First-principles data

compound, symmetry, functional, result
GaAl5As6, Pmm2, PET-OMat-S (machine-learned potential), volume of the unit cell (12 atoms) 283.1 Å³
Ra2PbMoO6, C2/m, HSE06, volume of the conventional unit cell (Z = 2) 330.2 Å³; volume per atom 16.51 Å³
RbAgSiF6, P312, AM05, conventional cell volume 162.6 Å³; number of formula units Z 1; volume per atom 18.07 Å³
HfSeS, P3m1, r2SCAN+rVV10, volume of the conventional unit cell (3 atoms) 71.37 Å³
Mg3ZrCu8, P3m1, r²SCAN, unit-cell volume (12 atoms) 170.0 Å³; volume per atom 14.17 Å³
Cu2CdTiS2Se2, Fmm2, PBEsol, cell volume V 671.8 Å³; number of atoms in the cell 32
Ba2La2Zr3TiN10, I4mm, PBEsol, unit cell volume 554.3 Å³; number of formula units Z 2; volume per atom 15.40 Å³
Nowotny–Juza LiCdP, -, HSE06, unit cell volume (Z = 4) 226.1 Å³
Y4As2S3, P-6m2, LDA, cell volume V 216.2 Å³; number of formula units Z 1
bcc scandium, -, PET-MAD-S 1.6 (machine-learned potential), cell volume 50.34 Å³; number of atoms in the cell 2; volume per atom 25.17 Å³
Rb2TlInBr6, Fm-3m, r2SCAN+rVV10, volume of the unit cell 1502 Å³; number of formula units Z 4; volume per atom 37.56 Å³
CaMg2Al2, I4/mmm, r²SCAN, unit cell volume (Z = 2) 238.1 Å³